DFT results

When In₂S₃Zr in P2₁/m, no. 11 is calculated with r2SCAN+rVV10, the vibrational entropy S_vib at T = 50 K is 45.0 J/(mol K), the vibrational entropy S_vib at T = 100 K is 98.4 J/(mol K), the vibrational entropy S_vib at T = 200 K is 178.8 J/(mol K), the vibrational entropy S_vib at T = 298 K is 233.4 J/(mol K), the vibrational entropy S_vib at T = 600 K is 334.8 J/(mol K) and the vibrational entropy S_vib at T = 1000 K is 410.4 J/(mol K). We ran DFT-PBEsol on A15 IrNb₃ and found that its frequency of the lowest Γ-point optical mode (negative values denote imaginary frequencies) is 109.9 cm⁻¹, its linear CTE α_avg (300 K) is 5.419 ppm/°C, its Grüneisen parameter at 300 K is 1.634, its constant-pressure heat capacity (Cp) at 300 K is 97.04 J/(mol K) and its S_298.15 is 132.76 J/(mol K). When Au₂Bi₂CaSr in P3̄m1, no. 164 is calculated with r2SCAN+rVV10, the convex hull distance ΔE_hull is 36 meV/atom, the E_coh per atom is 3.59 eV/atom, the density of states at the Fermi level is 0.06 per eV per atom, the Sommerfeld parameter γ from the bare DOS at E_F is 0.90 mJ/(mol K²), the calculated density is 9.35 g/cm3 and the heat of formation with spin-orbit effects included is -0.755 eV/atom. When ilmenite-type CuO₃V in R3̄, no. 148 is calculated with DFT-r2SCAN, the heat capacity at constant volume (50 K) is 14.0 J/(mol K), the heat capacity at constant volume (100 K) is 39.5 J/(mol K), the heat capacity at constant volume (200 K) is 76.5 J/(mol K), the heat capacity at constant volume (298 K) is 96.0 J/(mol K), the heat capacity at constant volume (600 K) is 116.0 J/(mol K) and the heat capacity at constant volume (1000 K) is 121.5 J/(mol K). When SSeV in Pm, no. 6 is calculated with PBEsol+DMFT, the electronic heat capacity coefficient is 12.198 mJ/(mol K²). When Y3Pt8Au in R3m is calculated with DFT-r2SCAN, the convex hull distance ΔE_hull is 15 meV/atom, the E_coh per atom is 6.13 eV/atom, the density of states at the Fermi level is 0.49 per eV per atom, the Sommerfeld parameter γ from the bare DOS at E_F is 13.9 mJ/(mol K²), the calculated density is 15.32 g/cm3 and the heat of formation with spin-orbit effects included is -1.001 eV/atom. We ran DFT-r2SCAN on Al₁₀Cr in Fd3̄m, no. 227 and found that its convex hull distance ΔE_hull is 51 meV/atom, its E_coh per atom is 3.60 eV/atom, its density of states at the Fermi level is 0.40 per eV per atom, its Sommerfeld parameter γ from the bare DOS at E_F is 10.2 mJ/(mol K²) and its calculated density is 2.94 g/cm3. We ran r2SCAN+DMFT at 600 K with a fixed double counting on Al₃LaNi₂ in P6/mmm, no. 191 (double counting: fixed, bands: r2scan, kelvin: 600) and found that its DMFT magnetic-ion character of the band-edge states (lesser of the two edge values, 0 if there is no gap or a broad band defines it) is 0.00 % and its electronic heat capacity coefficient by DMFT is 8.88 mJ/(mol K²). We ran DFT-r2SCAN on B₄CeFe₄ in P4₂/n, no. 86 and found that its convex hull distance ΔE_hull is 58 meV/atom, its E_coh per atom is 5.58 eV/atom, its density of states at the Fermi level is 0.88 per eV per atom, its Sommerfeld parameter γ from the bare DOS at E_F is 18.63 mJ/(mol K²) and its calculated density is 7.10 g/cm3. We ran DFT-r2SCAN on Hf2Pt3Ag in P4mm and found that its convex hull distance ΔE_hull is 44 meV/atom, its E_coh per atom is 6.39 eV/atom, its density of states at the Fermi level is 0.28 per eV per atom, its Sommerfeld parameter γ from the bare DOS at E_F is 3.96 mJ/(mol K²), its calculated density is 16.67 g/cm3 and its heat of formation with spin-orbit effects included is -0.930 eV/atom. We ran r2SCAN, quasi-harmonic to first order, at constant pressure, with the electrons' part, if any on As₂CaO₆ in P3̄1m, no. 162 and found that its C_p(300 K) from r2SCAN is 156.6 J/(mol K). When graphite (C) in P6₃/mmc, no. 194 is calculated with r2SCAN+rVV10, the heat capacity at constant volume (50 K) is 0.5 J/(mol K), the heat capacity at constant volume (100 K) is 1.7 J/(mol K), the heat capacity at constant volume (200 K) is 4.9 J/(mol K), the heat capacity at constant volume (298 K) is 8.4 J/(mol K), the heat capacity at constant volume (600 K) is 16.4 J/(mol K) and the heat capacity at constant volume (1000 K) is 21.0 J/(mol K). Experimentally, C (P63/mmc) has a heat capacity of 8.53 J/(mol K) (graphite, 300 K, pyrolytic).